First-principles data

Crystal, Symmetry, Method, Result
Sc2Mg3Ag2Au, P-4m2, r2SCAN, "unscreened plasma frequency 4.55 eV; rms band velocity at the Fermi level 5.44 ×10⁵ m/s; ρλ 14.0 ×10⁻¹⁶ Ω m²; plasma frequency along the direction where it is lowest 4.02 eV; ωp,max 4.79 eV; electrical resistivity times electron mean free path (ρ·λ) for transport along the best axis 12.9 ×10⁻¹⁶ Ω m²"
Fe2Co4GaSi, P4/mmm, r2SCAN, magnetization M 1.38 μB/atom
Sr3BN3, P4/mmm, r2SCAN, formation enthalpy -1.11 eV/atom
Bi2In2GaSbSe9, Cm, PET-OMat-S+D3(BJ) (machine-learned potential), formation enthalpy -0.41 eV/atom